Computed values

[r²SCAN] beta-Zr₂N₂S: mean longitudinal polar phonon = 68 meV
[r²SCAN] orthorhombic Sr₂InGaS₅ in Cmc2₁, No. 36: mean longitudinal polar phonon = 29 meV
[r2SCAN+rVV10 and r2SCAN] monoclinic Ga₂Te₅ in Cc, No. 9: mean longitudinal polar phonon = 13 meV
[r²SCAN] rhombohedral Ca₂BiSbO₆ in R3, No. 146: mean longitudinal polar phonon = 63 meV
[r2SCAN+rVV10 and r2SCAN] rhombohedral Zn₃In₂Te₆ in R3, No. 146: mean longitudinal polar phonon = 20 meV
[r2SCAN+rVV10 and r2SCAN] cubic ordered CdTe₀.₈₇₅Se₀.₁₂₅ in F4̄3m, No. 216: mean longitudinal polar phonon = 21 meV
[r2SCAN+rVV10 and r2SCAN] monoclinic AgGaTeS in Cc, No. 9: mean longitudinal polar phonon = 29 meV
[r²SCAN] monoclinic BaTeO₃ in P2₁/c, No. 14: mean longitudinal polar phonon = 37 meV
[r2SCAN+rVV10 and r2SCAN] Th3P4-type Th₃As₄: mean longitudinal polar phonon = 25 meV
[r2SCAN+rVV10 and r2SCAN] Ba2Ca3Sb4 in P21/c: mean longitudinal polar phonon = 18 meV
[r2SCAN+rVV10 and r2SCAN] orthorhombic Ba₃AlP₃ in Cmce, No. 64: mean longitudinal polar phonon = 28 meV
[r2SCAN+rVV10 and r2SCAN] rhombohedral RbLaS₂ in R3̄m, No. 166: mean longitudinal polar phonon = 34 meV